Simulation summary

r2SCAN+rVV10 run on Fm-3m Ag(111) on F-43m AlSb(110) (remark: this method failed a lab check: work of separation) finished: work of separation = 1.20 J/m²
r²SCAN run on orthorhombic V6WMo2 (Fmmm) finished: bulk modulus = 225 GPa